Simulation summary

Within PBEsol, with HSE06's band energies, Ga₂ZnGeAs₄ [I-42m] (carriers: electrons) is found to have a percentage of n-type resistivity due to acoustic-phonon scattering, rounded to the nearest 5% of 10 % and an electron density-of-states effective mass (HSE06) of 0.06 m_e.